DFT results

[r2SCAN+rVV10] CuBe2GaTe4 (space group I-42m): vibrational entropy (50 K) = 35.2 J/(mol K), vibrational entropy (100 K) = 97.6 J/(mol K), vibrational entropy (200 K) = 194.4 J/(mol K), vibrational entropy (298 K) = 263.2 J/(mol K), vibrational entropy (600 K) = 394.4 J/(mol K), vibrational entropy (1000 K) = 494.4 J/(mol K)
[r2SCAN+U] Zn3CoAl8O16 (space group P-4m2): vibrational entropy (50 K) = 8 J/(mol K), vibrational entropy (100 K) = 53 J/(mol K), vibrational entropy (200 K) = 202 J/(mol K), vibrational entropy (298 K) = 361 J/(mol K), vibrational entropy (600 K) = 753 J/(mol K), vibrational entropy (1000 K) = 1086 J/(mol K)
[r²SCAN] Ba2PtH6 (space group Cmce): vibrational entropy (50 K) = 34.2 J/(mol K), vibrational entropy (100 K) = 76.5 J/(mol K), vibrational entropy (200 K) = 130.5 J/(mol K), vibrational entropy (298 K) = 172.8 J/(mol K), vibrational entropy (600 K) = 276.3 J/(mol K), vibrational entropy (1000 K) = 371.7 J/(mol K)
[r²SCAN] La3WO6Cl3 (space group P6_3/m): vibrational entropy (50 K) = 26 J/(mol K), vibrational entropy (100 K) = 95 J/(mol K), vibrational entropy (200 K) = 224 J/(mol K), vibrational entropy (298 K) = 322 J/(mol K), vibrational entropy (600 K) = 526 J/(mol K), vibrational entropy (1000 K) = 686 J/(mol K)
[r²SCAN] Ag2CuF6 (space group P21/c): vibrational entropy (50 K) = 27.0 J/(mol K), vibrational entropy (100 K) = 82.8 J/(mol K), vibrational entropy (200 K) = 184.5 J/(mol K), vibrational entropy (298 K) = 259.2 J/(mol K), vibrational entropy (600 K) = 405.9 J/(mol K), vibrational entropy (1000 K) = 518.4 J/(mol K)
[r²SCAN] Sr2PdHfO6 (space group P2_1/c): vibrational entropy (50 K) = 15 J/(mol K), vibrational entropy (100 K) = 60 J/(mol K), vibrational entropy (200 K) = 152 J/(mol K), vibrational entropy (298 K) = 225 J/(mol K), vibrational entropy (600 K) = 379 J/(mol K), vibrational entropy (1000 K) = 501 J/(mol K)
[r²SCAN] Ho2Te4O11 (space group C2/c): vibrational entropy (50 K) = 36 J/(mol K), vibrational entropy (100 K) = 116 J/(mol K), vibrational entropy (200 K) = 269 J/(mol K), vibrational entropy (298 K) = 391 J/(mol K), vibrational entropy (600 K) = 649 J/(mol K), vibrational entropy (1000 K) = 857 J/(mol K)
[r2SCAN+rVV10] Cd3Zn2TeSe4 (space group Imm2): vibrational entropy (50 K) = 78 J/(mol K), vibrational entropy (100 K) = 178 J/(mol K), vibrational entropy (200 K) = 323 J/(mol K), vibrational entropy (298 K) = 417 J/(mol K), vibrational entropy (600 K) = 587 J/(mol K), vibrational entropy (1000 K) = 714 J/(mol K)
[r2SCAN+U] GaGeMoO6 (space group P42nm): vibrational entropy (50 K) = 3.6 J/(mol K), vibrational entropy (100 K) = 23.4 J/(mol K), vibrational entropy (200 K) = 81.0 J/(mol K), vibrational entropy (298 K) = 137.7 J/(mol K), vibrational entropy (600 K) = 267.3 J/(mol K), vibrational entropy (1000 K) = 375.3 J/(mol K)
[r²SCAN] La2OSeF2 (space group R-3m): vibrational entropy (50 K) = 15.6 J/(mol K), vibrational entropy (100 K) = 55.2 J/(mol K), vibrational entropy (200 K) = 125.4 J/(mol K), vibrational entropy (298 K) = 177.0 J/(mol K), vibrational entropy (600 K) = 276.0 J/(mol K), vibrational entropy (1000 K) = 351.0 J/(mol K)
[r²SCAN] La4N2S3 (space group C2/c): vibrational entropy (50 K) = 29.7 J/(mol K), vibrational entropy (100 K) = 93.6 J/(mol K), vibrational entropy (200 K) = 201.6 J/(mol K), vibrational entropy (298 K) = 278.1 J/(mol K), vibrational entropy (600 K) = 426.6 J/(mol K), vibrational entropy (1000 K) = 539.1 J/(mol K)
[r2SCAN+rVV10] TiSn6F16 (space group C2/c): vibrational entropy (50 K) = 113 J/(mol K), vibrational entropy (100 K) = 276 J/(mol K), vibrational entropy (200 K) = 543 J/(mol K), vibrational entropy (298 K) = 734 J/(mol K), vibrational entropy (600 K) = 1109 J/(mol K), vibrational entropy (1000 K) = 1396 J/(mol K)